r2SCAN with hybrid band edges gives 4H-SiC with an amorphous Tb0.8Sr0.2O1.4 overlayer (remark: a learned potential made the glass; 4f levels left out) a valence band offset (VBO, barrier for holes) of 2.224 eV. r2SCAN+rVV10 with HSE06 band edges gives Fm-3m HoTe(100) on R-3m Ge4As2Te7(0001) (remark: this method failed a lab check: a barrier's change between two metals on one substrate; 4f levels left out) a φ_Bp of 0.31 eV. r2SCAN with hybrid band edges predicts that GaN with an amorphous B0.5Ba0.5O0.91N0.23 overlayer (remark: a learned potential made the glass) has a valence band offset (VBO, barrier for holes) of 0.062 eV. r2SCAN with HSE06 band edges predicts that BiTa on amorphous HfO2 (remark: a learned potential made the glass; doubtful) has a φ_Bp of 3.64 eV.